r2SCAN meta-GGA run on CaHfIr₂Nb (#119) finished: E_hull = 8 meV atom⁻¹, cohesion energy = 6.52 eV per atom, N(EF) = 0.53 per eV per atom, unrenormalised electronic heat capacity coefficient = 6.25 mJ/(mol K²), ρ = 10.89 g/cm³, E_form (SOC) = -0.700 eV per atom
r2SCAN+U+rVV10 run on BrCoF₂ (#12) finished: E_hull = 191 meV atom⁻¹, N(EF) = 0.19 per eV per atom, unrenormalised electronic heat capacity coefficient = 1.84 mJ/(mol K²), ρ = 4.52 g/cm³